Compound, Space group, Method, Remark, Result
copper zirconium oxide (Cu₂ZrO₄), "P1̄, no. 2", r²SCAN, -, calculated density 6.08 g/cm³; decomposition energy ΔEd (compound minus competing phases) 65 meV/atom; cohesive energy 5.53 eV/atom
barium iron chromium oxide (Ba₂FeCrO₅), "Ima2, no. 46", r2SCAN+U, -, calculated density 5.47 g/cm³; decomposition energy ΔEd (compound minus competing phases) -17 meV/atom
calcium lanthanum tungsten oxide (CaLaW₂O₇), "C2/c, no. 15", r2SCAN+U, -, calculated density 7.58 g/cm³; decomposition energy ΔEd (compound minus competing phases) 57 meV/atom
a-Ge₁₀Te₇₇Se₁₃, -, r2SCAN+rVV10, a learned potential made the glass, mass density (ρ) 5.39 g/cm³
amorphous 61.3In₂O₃–38.7SiO₂ (mol%), -, r2SCAN+rVV10, a learned potential made the glass, mass density (ρ) 5.86 g/cm³
SrMoSiO₆, "P3̄1c, no. 163", r²SCAN, -, calculated density 4.48 g/cm³; decomposition energy ΔEd (compound minus competing phases) 186 meV/atom; cohesive energy 5.91 eV/atom
LiAl₅Sb₅I, "Pmn2₁, no. 31", r2SCAN+rVV10, -, calculated density 4.10 g/cm³; decomposition energy ΔEd (compound minus competing phases) 25 meV/atom; cohesive energy 3.38 eV/atom
Ag₂Hg₂GaAsSe₆, "Cm, no. 8", BEEF-vdW, -, calculated density 6.00 g/cm³; decomposition energy ΔEd (compound minus competing phases) 29 meV/atom
vanadium oxide (V₂O), "P4₂/mnm, no. 136", r²SCAN, -, calculated density 5.82 g/cm³; cohesive energy 5.43 eV/atom; D(EF) 0.27 per eV per atom
silver zinc gallium selenide (AgZnGaSe₃), "Cm, no. 8", r2SCAN+rVV10, -, calculated density 5.58 g/cm³; decomposition energy ΔEd (compound minus competing phases) 21 meV/atom; cohesive energy 3.26 eV/atom
amorphous Fe65P18Zr12Co5, -, r²SCAN, a learned potential made the glass, mass density (ρ) 7.08 g/cm³